- WPt3Ni (C2/c): r2SCAN unit cell volume 287.5 Å³, number of formula units Z 4
- MnAgSrCl6 (P-31c): r2SCAN+U+rVV10 unit-cell volume 444.1 Å³, number of formula units Z 2, volume per atom 24.67 Å³